compound	symmetry	theory	widening of HSE06's gap by G0W0 [eV]
VLiRb2S4	Fddd	derived from G0W0 from HSE06	0.89